DFT results

r²SCAN+rVV10 with HSE06 band edges gives C2/m BiSe2(100) on P21/c Ca3WO6(10-1) an Ev(film) - Ev(substrate) of 2.38 eV and an Ec(film) - Ec(substrate) of -1.29 eV. r²SCAN+rVV10 with dielectric-dependent hybrid r²SCAN band edges gives the ZnSnP₂(110) [I4̄2d]/ZnGeAs₂(110) [I4̄2d] interface (remark: not checked against measurements) an Ev(film) - Ev(substrate) of -0.42 eV and an Ec(film) - Ec(substrate) of 0.38 eV.